Q: What does r2SCAN with HSE06's shift give for a-Se-As-Ga-Sb (24 at.% As, 14 at.% Ga and 14 at.% Sb, balance Se) (remark: a learned potential made the glass; this method failed a lab check: Tauc gap, between like materials)?
A: The calculated optical band gap Eg from the Tauc plot is 1.233 eV.

Q: What does r2SCAN with HSE06's shift give for a-SiAlON (35 at.% Si, 5.2 at.% Al, 23.3 at.% O and 36.4 at.% N) (remark: a learned potential made the glass)?
A: The calculated optical band gap Eg from the Tauc plot is 5.07 eV and the refractive index at 633 nm is 1.857.